| compound | space group | method | conventional cell volume (Z = 4) [Å³] |
|---|---|---|---|
| K5Mo4SbO16 | C2/c | DFT (r2SCAN) | 1743 |